SrMg14VO16 (Pmmm) by r2SCAN+U → electron effective mass along the a axis 0.36 mₑ, me*[010] 0.36 mₑ, electron effective mass along [001] 0.37 mₑ
RbAlPH (P63mc) by HSE06 hybrid DFT → elastic tensor component C33 58.98 GPa, elastic tensor component C44 24.97 GPa, ν_VRH 0.231, polycrystalline longitudinal sound velocity 5.304 km/s, transverse sound velocity vt of the polycrystalline aggregate 3.139 km/s, Debye temperature derived from elastic moduli 370.9 K